First-principles data

When tetragonal MnFeRhAl (P-4m2, No. 115) is calculated with r2SCAN, the manganese 3d occupation number per atom is 5.5, the band center ε_3d − EF of occupied Mn states is -3.09 eV, the iron 3d occupation number per atom is 6.8, the band center ε_3d − EF of occupied Fe states is -2.43 eV, the rhodium 4d occupation number per atom is 8.5 and the band center ε_4d − EF of occupied Rh states is -3.19 eV.
We ran r²SCAN+U on Ce(OH)2F (P21/m) and found that its cerium 5d occupation number per atom is 1.0, its Ce 5d-band center vs. VBM (occupied states) is -5.60 eV, its cerium 4f occupation number per atom is 1.2, its Ce 4f-band center vs. VBM (occupied states) is -0.23 eV, its oxygen 2p occupation number per atom is 4.9 and its O 2p-band center vs. VBM (occupied states) is -4.96 eV.
We ran r2SCAN on cubic Ca3Rh4Ge4 (I-43m, No. 217) and found that its rhodium 4d occupation number per atom is 8.5, its band center ε_4d − EF of occupied Rh states is -2.91 eV, its germanium 4s occupation number per atom is 1.5, its band center ε_4s − EF of occupied Ge states is -9.15 eV, its germanium 4p occupation number per atom is 3.1 and its band center ε_4p − EF of occupied Ge states is -3.28 eV.
When TiNi6Cu (P4/mmm) is calculated with r2SCAN, the titanium 3d occupation number per atom is 3.0, the band center ε_3d − EF of occupied Ti states is -2.77 eV, the nickel 3d occupation number per atom is 8.8, the band center ε_3d − EF of occupied Ni states is -2.09 eV, the copper 3d occupation number per atom is 9.7 and the band center ε_3d − EF of occupied Cu states is -2.88 eV.
We ran r²SCAN+rVV10 on KLi2CuI4 (I-42m) and found that its potassium 3p occupation number per atom is 6.0, its K 3p-band center vs. VBM (occupied states) is -13.80 eV, its copper 3d occupation number per atom is 9.9, its Cu 3d-band center vs. VBM (occupied states) is -0.67 eV, its iodine 5p occupation number per atom is 5.6 and its I 5p-band center vs. VBM (occupied states) is -2.56 eV.
When ScIrPdGa (I-4m2) is calculated with r2SCAN, the scandium 3d occupation number per atom is 1.8, the band center ε_3d − EF of occupied Sc states is -2.97 eV, the iridium 5d occupation number per atom is 8.1, the band center ε_5d − EF of occupied Ir states is -2.84 eV, the palladium 4d occupation number per atom is 9.2 and the band center ε_4d − EF of occupied Pd states is -3.87 eV.
We ran r²SCAN+rVV10 on tetragonal InSnO2F (P4mm, No. 99) and found that its indium 5s occupation number per atom is 0.5, its In 5s-band center vs. VBM (occupied states) is -5.94 eV, its indium 5p occupation number per atom is 0.7, its In 5p-band center vs. VBM (occupied states) is -4.33 eV, its tin 5s occupation number per atom is 1.6 and its Sn 5s-band center vs. VBM (occupied states) is -3.93 eV.
When trigonal KLuCr2O8 (P-3m1, No. 164) is calculated with r2SCAN, the potassium 3p occupation number per atom is 6.0, the K 3p-band center vs. VBM (occupied states) is -10.86 eV, the lutetium 5d occupation number per atom is 1.1, the Lu 5d-band center vs. VBM (occupied states) is -2.78 eV, the lutetium 4f occupation number per atom is 14 and the Lu 4f-band center vs. VBM (occupied states) is -1.49 eV.
When LaPd7Bi2 (I4/mmm) is calculated with r2SCAN, the bismuth 6s occupation number per atom is 1.7, the band center ε_6s − EF of occupied Bi states is -11.52 eV, the bismuth 6p occupation number per atom is 3.2 and the band center ε_6p − EF of occupied Bi states is -3.77 eV.
We ran r2SCAN on orthorhombic SrLaAuSi3 (Fmmm, No. 69) and found that its silicon 3p occupation number per atom is 3.2 and its band center ε_3p − EF of occupied Si states is -3.24 eV.
When hexagonal LaPd6Sn4 (P-6m2, No. 187) is calculated with r2SCAN, the tin 5s occupation number per atom is 1.4, the band center ε_5s − EF of occupied Sn states is -7.97 eV, the tin 5p occupation number per atom is 2.6 and the band center ε_5p − EF of occupied Sn states is -3.48 eV.
We ran r²SCAN+rVV10 on orthorhombic palladium disulfide (Pbca, No. 61) and found that its palladium 4d occupation number per atom is 8.9, its Pd 4d-band center vs. VBM (occupied states) is -3.62 eV, its sulfur 3p occupation number per atom is 4.2 and its S 3p-band center vs. VBM (occupied states) is -4.99 eV.
When monoclinic Hf2Ti4N3S3 (C2/c, No. 15) is calculated with r2SCAN, the sulfur 3p occupation number per atom is 4.6 and the band center ε_3p − EF of occupied S states is -5.53 eV.
When Y4Au3Al (Pmm2) is calculated with r2SCAN, the yttrium 4d occupation number per atom is 2.1, the band center ε_4d − EF of occupied Y states is -2.12 eV, the gold 5d occupation number per atom is 9.5, the band center ε_5d − EF of occupied Au states is -5.12 eV, the aluminum 3p occupation number per atom is 2.6 and the band center ε_3p − EF of occupied Al states is -1.81 eV.
When CsHSeO3 (P-1) is calculated with r2SCAN, the cesium 5p occupation number per atom is 6.0, the Cs 5p-band center vs. VBM (occupied states) is -6.33 eV, the hydrogen 1s occupation number per atom is 0.4, the H 1s-band center vs. VBM (occupied states) is -6.53 eV, the selenium 4p occupation number per atom is 2.2 and the Se 4p-band center vs. VBM (occupied states) is -4.51 eV.
When tetragonal AgAuBi (P4/nmm, No. 129) is calculated with r2SCAN, the silver 4d occupation number per atom is 9.9, the band center ε_4d − EF of occupied Ag states is -4.80 eV, the gold 5d occupation number per atom is 9.7, the band center ε_5d − EF of occupied Au states is -4.65 eV, the bismuth 6s occupation number per atom is 1.9 and the band center ε_6s − EF of occupied Bi states is -11.06 eV.
We ran r²SCAN+rVV10 on K2CrHf2Se6 (C2/m) and found that its potassium 3p occupation number per atom is 6.0, its K 3p-band center vs. VBM (occupied states) is -15.07 eV, its chromium 3d occupation number per atom is 4.7, its Cr 3d-band center vs. VBM (occupied states) is -2.25 eV, its hafnium 5d occupation number per atom is 2.6 and its selenium 4p occupation number per atom is 4.8.
When monoclinic Rb2KInBr4 (P2/m, No. 10) is calculated with r²SCAN+rVV10, the rubidium 4p occupation number per atom is 6.0, the Rb 4p-band center vs. VBM (occupied states) is -10.15 eV, the potassium 3p occupation number per atom is 6.0, the K 3p-band center vs. VBM (occupied states) is -12.84 eV, the indium 5s occupation number per atom is 1.9 and the In 5s-band center vs. VBM (occupied states) is -2.20 eV.
We ran r2SCAN on orthorhombic UPu2S4 (Pbam, No. 55) and found that its uranium 6d occupation number per atom is 2.1, its uranium 5f occupation number per atom is 3.1, its band center ε_5f − EF of occupied U states is -0.66 eV, its plutonium 6d occupation number per atom is 1.9, its plutonium 5f occupation number per atom is 5.5 and its band center ε_5f − EF of occupied Pu states is -0.89 eV.
We ran r2SCAN on PbTmCuSe3 (Pnma) and found that its selenium 4p occupation number per atom is 4.7 and its Se 4p-band center vs. VBM (occupied states) is -2.84 eV.
When tetragonal SrCaFe2As2F2 (P4mm, No. 99) is calculated with r2SCAN, the iron 3d occupation number per atom is 6.7, the Fe 3d-band center vs. VBM (occupied states) is -3.00 eV, the arsenic 4s occupation number per atom is 1.7, the As 4s-band center vs. VBM (occupied states) is -11.49 eV, the arsenic 4p occupation number per atom is 4.4 and the As 4p-band center vs. VBM (occupied states) is -3.34 eV.
We ran r²SCAN+rVV10 on C12H17IO3 (P21) and found that its carbon 2p occupation number per atom is 2.8, its C 2p-band center vs. VBM (occupied states) is -4.71 eV, its hydrogen 1s occupation number per atom is 0.7, its H 1s-band center vs. VBM (occupied states) is -4.86 eV, its oxygen 2p occupation number per atom is 4.6 and its O 2p-band center vs. VBM (occupied states) is -4.07 eV.
We ran r²SCAN+rVV10 on triclinic Ra2Ag3CuSn2S8 (P1, No. 1) and found that its silver 4d occupation number per atom is 9.8, its Ag 4d-band center vs. VBM (occupied states) is -3.98 eV, its copper 3d occupation number per atom is 9.7, its Cu 3d-band center vs. VBM (occupied states) is -1.96 eV, its tin 5s occupation number per atom is 1.2 and its Sn 5s-band center vs. VBM (occupied states) is -9.40 eV.
We ran r²SCAN+rVV10 on BaRh2Bi2 (Fddd) and found that its bismuth 6p occupation number per atom is 3.5 and its band center ε_6p − EF of occupied Bi states is -3.25 eV.
When BiIBr4 (C2/c) is calculated with r²SCAN+rVV10, the bismuth 6s occupation number per atom is 2.0, the Bi 6s-band center vs. VBM (occupied states) is -9.98 eV, the bismuth 6p occupation number per atom is 2.0, the iodine 5p occupation number per atom is 4.9, the I 5p-band center vs. VBM (occupied states) is -1.67 eV and the bromine 4p occupation number per atom is 5.3.
We ran r2SCAN on trigonal Mo2PtC (P-3m1, No. 164) and found that its molybdenum 4d occupation number per atom is 5.1, its band center ε_4d − EF of occupied Mo states is -3.63 eV, its platinum 5d occupation number per atom is 8.8, its band center ε_5d − EF of occupied Pt states is -3.96 eV, its carbon 2p occupation number per atom is 3.1 and its band center ε_2p − EF of occupied C states is -5.60 eV.
We ran r2SCAN on tetragonal La2Ir3AgGe4 (P-4m2, No. 115) and found that its silver 4d occupation number per atom is 9.7, its band center ε_4d − EF of occupied Ag states is -5.61 eV, its germanium 4s occupation number per atom is 1.4, its band center ε_4s − EF of occupied Ge states is -9.14 eV, its germanium 4p occupation number per atom is 2.8 and its band center ε_4p − EF of occupied Ge states is -3.57 eV.
We ran r²SCAN+rVV10 on hexagonal FrAs4O6Br (P6/mmm, No. 191) and found that its arsenic 4s occupation number per atom is 1.4, its As 4s-band center vs. VBM (occupied states) is -7.40 eV, its arsenic 4p occupation number per atom is 1.7, its As 4p-band center vs. VBM (occupied states) is -4.42 eV, its oxygen 2p occupation number per atom is 4.9 and its O 2p-band center vs. VBM (occupied states) is -3.88 eV.
When monoclinic La3Cu4Ga2 (C2/m, No. 12) is calculated with r2SCAN, the lanthanum 5d occupation number per atom is 2.3, the band center ε_5d − EF of occupied La states is -1.90 eV, the lanthanum 4f occupation number per atom is 0.2, the band center ε_4f − EF of occupied La states is -1.63 eV, the copper 3d occupation number per atom is 9.7 and the band center ε_3d − EF of occupied Cu states is -3.32 eV.
We ran r²SCAN+U on orthorhombic Sr4Mo3O10 (Immm, No. 71) and found that its molybdenum 4d occupation number per atom is 3.9, its band center ε_4d − EF of occupied Mo states is -4.46 eV, its oxygen 2p occupation number per atom is 5.1 and its band center ε_2p − EF of occupied O states is -4.41 eV.
We ran r2SCAN on tetragonal Ti8Cu3Ag (P4/mmm, No. 123) and found that its titanium 3d occupation number per atom is 3.0, its band center ε_3d − EF of occupied Ti states is -1.43 eV, its copper 3d occupation number per atom is 9.7, its band center ε_3d − EF of occupied Cu states is -3.56 eV, its silver 4d occupation number per atom is 9.7 and its band center ε_4d − EF of occupied Ag states is -5.39 eV.
We ran r2SCAN on tetragonal Ti5Ru4Ga (P4/mmm, No. 123) and found that its titanium 3d occupation number per atom is 2.8, its band center ε_3d − EF of occupied Ti states is -2.78 eV, its ruthenium 4d occupation number per atom is 7.4, its band center ε_4d − EF of occupied Ru states is -3.30 eV, its gallium 4s occupation number per atom is 1.2 and its band center ε_4s − EF of occupied Ga states is -7.53 eV.